optPBE-vdW gives TiVBr6 (P-31m) a cell volume V of 237.3 Å³ and a number of atoms in the cell of 8.
PBEsol, at 300 K with vibrations, on the crystal relaxed again in that gives mercuric telluride (HgTe) (F4̄3m) a cell volume V (8 atoms) of 277.2 Å³.
r²SCAN predicts that InO₃Sb (Pnma) has a cell volume V of 269.4 Å³, a number of atoms in the cell of 20 and a volume per atom of 13.47 Å³.
MACE-MPA-0 (machine-learned potential) predicts that Sc2Zn3Ge (R-3m) has a cell volume V (hexagonal axes, Z = 3) of 303.6 Å³.
AM05 gives AsHgK₄P (R3m) a cell volume V (hexagonal axes) of 769.2 Å³ and a number of formula units Z of 3.
r²SCAN gives CoMnTi (Imma) a cell volume V (12 atoms) of 162.4 Å³ and a volume per atom of 13.53 Å³.
CHGNet 0.3.0 (machine-learned potential) predicts that Cl₁₂Cs₄SnTi (P4/mmm) has a cell volume V of 609.2 Å³ and a number of formula units Z of 1.
r²SCAN gives Ba₃KO₂ (Cmcm) a cell volume V (Z = 4) of 1103 Å³ and a volume per atom of 45.97 Å³.
MACE-MPA-0 (machine-learned potential) predicts that Ag₂Nb₃ (I4/mmm) has a cell volume V of 181.7 Å³ and a number of atoms in the cell of 10.
r²SCAN+U predicts that Ca₄MnO₅ (C2/m) has a cell volume V of 527.2 Å³ and a number of formula units Z of 4.
GGA-PBEsol predicts that Sn2GeSiO8 (P2/m) has a cell volume V of 124.2 Å³ and a number of formula units Z of 1.
HSE gives orthorhombic La₂O₅Ti a cell volume V of 492.5 Å³ and a number of atoms in the cell of 32.
GGA-PBEsol gives TiP-type ZrAs (P63/mmc) a cell volume V of 159.3 Å³, a number of atoms in the cell of 8 and a volume per atom of 19.92 Å³.
GGA-PBEsol predicts that As₃Br₃Ca₂Si₂ (Cm) has a cell volume V of 536.3 Å³, a number of formula units Z of 2 and a volume per atom of 26.82 Å³.
r²SCAN predicts that Al₂Ga₄PSb₅ (P3m1) has a cell volume V (Z = 1) of 329.4 Å³.
r²SCAN+rVV10 gives Bi₂Cu₄O₄S₅Sb₂ (I4/mmm) a cell volume V (34 atoms) of 553.5 Å³.
GGA-PBEsol predicts that Al₅As₅Bi₂Ga₂ (R3m) has a cell volume V (hexagonal axes) of 1055 Å³, a number of formula units Z of 3 and a volume per atom of 25.12 Å³.
GGA-PBEsol gives C₂SiSnTi₄ (P6̄m2) a cell volume V of 108.5 Å³, a number of formula units Z of 1 and a volume per atom of 13.56 Å³.
PET-MAD-S 1.6+D3(BJ) (machine-learned potential) predicts that Br₃FH₂Sc₂ (P3m1) has a cell volume V (Z = 1) of 133.8 Å³ and a volume per atom of 16.72 Å³.
r²SCAN gives CrO₆TaTi (P4₂nm) a cell volume V (Z = 2) of 192.4 Å³.
r²SCAN predicts that Na₉O₇P (I4/m) has a cell volume V of 920.7 Å³ and a number of formula units Z of 4.
GGA-PBEsol gives bismuth oxysulphide (Bi₂O₂S) (C2/c) a cell volume V (Z = 4) of 371.7 Å³.
r²SCAN+D3(BJ) predicts that Al₄AsN₂P (I4̄2m) has a cell volume V of 240.3 Å³ and a number of atoms in the cell of 16.
r²SCAN gives BaGeK₂Te₄ (P4̄2₁c) a cell volume V (Z = 2) of 599.0 Å³.